DFT results

Formula	Space group	Case	Method	Remark	Result	experimental value
Ni2GeS4	I-42m	-	MACE-MPA-0 (machine-learned potential)	-	lowest optical phonon at the zone centre (negative if imaginary) 78.40 cm⁻¹	-
Fr2Ga2P2O	C2/m	lattice fixed to that of Fr2Ga2As2O	HSE06	-	lowest optical phonon at the zone centre (negative if imaginary) 33.35 cm⁻¹	-
Rb2SrPb2Se4	C2/m	-	HSE06	-	lowest optical phonon at the zone centre (negative if imaginary) 21.85 cm⁻¹	-
orthorhombic perovskite LaGaO3	-	-	r2SCAN	-	lowest optical phonon at the zone centre (negative if imaginary) 65.87 cm⁻¹	-
Co5Li	P4/mmm	-	PBEsol	-	lowest optical phonon at the zone centre (negative if imaginary) 94.52 cm⁻¹	-
ordered BeSn0.5Si0.5P2	I-4	(001) biaxial strain, ε = +1%	PBEsol	-	lowest optical phonon at the zone centre (negative if imaginary) 128.7 cm⁻¹	-
MgCd2Zn4O7	Cm	(001) in-plane biaxial strain of +1%, no out-of-plane cell relaxation	HSE06	-	lowest optical phonon at the zone centre (negative if imaginary) 50.63 cm⁻¹	-
VFe4AlPb2	R-3m	-	r2SCAN	-	lowest optical phonon at the zone centre (negative if imaginary) 90.89 cm⁻¹	-
MgSc2Fe	P4/mmm	-	MACE-MPA-0 (machine-learned potential)	-	lowest optical phonon at the zone centre (negative if imaginary) 114.8 cm⁻¹	-
SrMn2Sb2	P-3m1	-2% biaxial strain in the (0001) plane	PBEsol	not the ground state	lowest optical phonon at the zone centre (negative if imaginary) 52.12 cm⁻¹	-
PdNO2F6	Cmmm	at p = 1.5 GPa	rVV10	-	lowest optical phonon at the zone centre (negative if imaginary) -33.04 cm⁻¹	-
HfTaZnGa	I-4m2	-	PET-OMAD-S (machine-learned potential)	-	lowest optical phonon at the zone centre (negative if imaginary) 117.9 cm⁻¹	-
Mn2SnTe4	Cmmm	-	PBEsol	not the ground state	lowest optical phonon at the zone centre (negative if imaginary) 43.44 cm⁻¹	-
ordered K0.5Na0.5NbO3	Pm	-	PBEsol	doubtful: two programs disagree under PBEsol	lowest optical phonon at the zone centre (negative if imaginary) 20.46 cm⁻¹	-
Zn3Al2	I4/mmm	-	PET-OMAD-S (machine-learned potential)	-	lowest optical phonon at the zone centre (negative if imaginary) 47.32 cm⁻¹	-
Nb2PtNi	P4/mmm	-	PET-OMat-S (machine-learned potential)	-	lowest optical phonon at the zone centre (negative if imaginary) 113.0 cm⁻¹	-
Sn4O	Pm-3m	-	r2SCAN	-	lowest optical phonon at the zone centre (negative if imaginary) -205.6 cm⁻¹	-
FrKBr2	R-3m	-	r²SCAN+D3(BJ)	-	lowest optical phonon at the zone centre (negative if imaginary) 54.14 cm⁻¹; mean electronic relative permittivity 2.564; long-wavelength refractive index (mean over directions) 1.601; birefringence (extraordinary less ordinary index) 0.014	-
rock-salt GaTe	Fm-3m	[001]–[110] shear strain: +6.75%	PBEsol	-	lowest optical phonon at the zone centre (negative if imaginary) 80.03 cm⁻¹	-
β-Al2TiO5	Cmcm	+0.75% biaxial strain in the (100) plane	r2SCAN	-	lowest optical phonon at the zone centre (negative if imaginary) 151.0 cm⁻¹; mean electronic relative permittivity 3.854; long-wavelength refractive index (mean over directions) 1.963	unstrained Al2TiO5 (Cmcm): refractive index 2.025 (at 589 nm, least principal value)
AlB3N4	P-4m2	at p = 3 GPa	PBEsol	-	lowest optical phonon at the zone centre (negative if imaginary) 278.8 cm⁻¹; mean lattice thermal conductivity at 300 K 243.9 W/(m K); lattice thermal conductivity across the c axis at 300 K 287.4 W/(m K); lattice thermal conductivity along the c axis at 300 K 157.0 W/(m K); mean lattice thermal conductivity at 300 K with a single isotope of each element 271.1 W/(m K)	-
ScPdCuGe2	I-4m2	-1.2% biaxial strain in the (001) plane	HSE06	-	lowest optical phonon at the zone centre (negative if imaginary) 97.57 cm⁻¹	-
NbCo3Al2	P4/mmm	-	HSEsol	-	lowest optical phonon at the zone centre (negative if imaginary) 143.5 cm⁻¹	-
TaPt2	Immm	-	HSE06	-	lowest optical phonon at the zone centre (negative if imaginary) 110.1 cm⁻¹	-